Simulation summary

r²SCAN predicts that orthorhombic gadolinium disilicate (Gd2Si2O7) (Pnma) has a cell volume V (44 atoms) of 582.1 Å³. r²SCAN predicts that tetragonal W3Ta5 (P4/mmm) has a cell volume V of 136.8 Å³ and a number of atoms in the cell of 8. r²SCAN predicts that cubic hafnium(IV) telluride (HfTe2) (Pa-3) has a cell volume V of 357.3 Å³, a number of formula units Z of 4 and a volume per atom of 29.78 Å³. MACE-MPA-0 (machine-learned potential) gives Fe2CoNi (P2/m) a cell volume V (Z = 1) of 45.84 Å³. PET-MAD-S 1.6 (machine-learned potential) predicts that orthorhombic Mg6SiSnGe (Imm2) has a cell volume V of 409.0 Å³ and a number of formula units Z of 2. MS1 gives orthorhombic SnCuNi2 (Pmmn) a cell volume V of 101.8 Å³ and a number of atoms in the cell of 8. LDA predicts that B20 MnSi (P213) (remark: doubtful) has a cell volume V (8 atoms) of 87.20 Å³. MACE-MPA-0 (machine-learned potential) predicts that trigonal ZnWV (P3m1) has a cell volume V (Z = 1) of 43.73 Å³. r²SCAN gives rhombohedral WNb4C5 (R-3m) a cell volume V (hexagonal axes, Z = 3) of 336.5 Å³ and a volume per atom of 11.22 Å³. GFN1-xTB (tight binding) gives orthorhombic Si5C (Imm2) a cell volume V (Z = 2) of 213.2 Å³ and a volume per atom of 17.77 Å³. GGA-PBEsol gives orthorhombic ZnRh2Hf (Pmmm) a cell volume V (4 atoms) of 59.89 Å³. GGA-PBEsol gives rhombohedral In2Li3 (R-3m) a cell volume V (hexagonal axes, Z = 3) of 276.4 Å³ and a volume per atom of 18.42 Å³.